compound, space group, case, functional, result, measured
cubic O₃SrV, Pm-3m, -, r²SCAN+U, maximum local magnetic moment 0.87 μB; saturation magnetization 0.21 T; abs(P(EF)) 100 %; energetic preference for ferromagnetism over the lowest-lying alternative ordering 26 meV per magnetic atom, -
CsIr₃O₆Rb₂, Cm, -, MACE-MPA-0 (machine-learned potential), minimum optical phonon frequency ω_min at the Γ point (imaginary modes negative) 48.04 1/cm, -
BaGaAsO, P63mc, holes, r²SCAN + SOC, highest power factor normalised by the relaxation time at room temperature 6.9 ×10¹⁰ W/(m K² s); highest power factor normalised by the relaxation time at 600 K 22 ×10¹⁰ W/(m K² s); highest power factor normalised by the relaxation time at 900 K 36 ×10¹⁰ W/(m K² s), -
AsFO₄Zr, C2/m, -, GW (G0W0@r²SCAN), calculated energy band gap 7.6 eV, -
Ni₃Rh₃Zn, R-3, -, DFT (r2SCAN), ωp 3.19 eV; √⟨v_F²⟩ 2.40 ×10⁵ m/s; figure of merit ρ0λ 14.6 ×10⁻¹⁶ Ω m²; lowest free-carrier plasma energy 3.09 eV; Drude plasma energy (maximum over directions) 3.24 eV; product of resistivity and electron mean free path along the most favourable axis 14.2 ×10⁻¹⁶ Ω m², -
BaMg₄Sn₃, P4/mmm, -, DFT (r2SCAN), mean Bader charge on barium atoms 1.26 e; mean Bader charge on magnesium atoms 1.48 e; mean Bader charge on tin atoms -2.39 e, -
Zn2Co3O8, P63mc, -, r²SCAN+U, "density-of-states mass of conduction electrons 19 mₑ; electron effective density of states (Nc) at room temperature 2.1e+21 cm⁻³; energy distance to the next-lowest conduction band with the same spin orientation 0.00 eV; valence-band hole effective mass 9.6 mₑ; m*_DOS,h 9.8 mₑ; effective density of states in the valence band at room temperature 7.7e+20 cm⁻³", -
Ti2SnS5Se, P3m1, -, rVV10, mean atomic volume 22 A^3/atom, -
O₆Pb₃Ti, Cmc2₁, p-type conduction, HSE06 + SOC, highest power factor normalised by the relaxation time at room temperature 12 ×10¹⁰ W/(m K² s); highest power factor normalised by the relaxation time at 600 K 19 ×10¹⁰ W/(m K² s); highest power factor normalised by the relaxation time at 900 K 21 ×10¹⁰ W/(m K² s), -
SbSe₂, C2/m, -, derived from diffusion Monte Carlo on cohesion (with LDA's fixed nodes) and from the RPA on formation and cohesion (on r²SCAN's orbitals), RPA underbinding in the cohesive energy 0.04 eV atom⁻¹, -
B3PAsSb, Cm, -, DFT (PBEsol), bulk modulus K 135 GPa, -
At₆PaRb₂, Fm-3m, -, r²SCAN+rVV10 shifted to the HSE06 gap, absorption threshold for vertical transitions at α = 10 μm⁻¹ 4.76 eV; direct optical absorption coefficient α at λ = 589 nm 0.00 per μm; limiting efficiency of a 0.5-micrometre-thick solar cell based on the direct absorption spectrum 0.1 %, -
GaLaPd₂Si, P4/nmm, -, DFT (r2SCAN), G 35 GPa; Young's modulus (Y) 95 GPa, -
SmFe3(BO3)4, R32, -, r²SCAN+U, electron eff. mass (ab plane) 32 mₑ; electron effective mass along c 34 mₑ, -
NaCd3O4, Pm-3m, -, DFT (r2SCAN), formation enthalpy -1.2 eV atom⁻¹, -
LiScSiO4, Pnma, -, DFT (r2SCAN), bulk modulus K 113 GPa, "bulk modulus = 118 GPa (olivine, single crystal, 300 K, isothermal, K' fixed at 4, high-pressure X-ray diffraction)"